Calculations on monolayer GeS on Cd(10-10) with r2SCAN+rVV10 yield a change in vacuum level upon adsorption of the 2D material of 0.007 eV.